First-principles data

| formula | method | valence offset (film less substrate) [eV] | conduction offset (film less substrate) [eV] |
|---|---|---|---|
| Pbcm PbO(100) on F-43m InAs(110) | r2SCAN+rVV10 with HSE06 band edges | -0.60 | 2.01 |
| monoclinic Al₂O₃ (100)/ZnGa₂O₄ (100) heterointerface | r2SCAN+rVV10 with HSE06 band edges | 2.28 | 4.50 |
| R-3m BaTiF6(01-12) on R3m GeTe(11-20) | r2SCAN+rVV10 with HSE06 band edges | -5.57 | 0.36 |
| Li₃P (0001)/InP (111)B heterointerface | r2SCAN+rVV10 with HSE06 band edges | 0.0499 | -0.0470 |